| Crystal | Space group | Functional | Result |
|---|---|---|---|
| Nb2CuCS2 | P3m1 | HSE06 hybrid DFT | cell volume V 87.49 Å³; number of atoms in the cell 6 |
| BeMg₃SeTe₂S | Cm | r2SCAN meta-GGA | cell volume V 419.9 Å³; number of formula units Z 2 |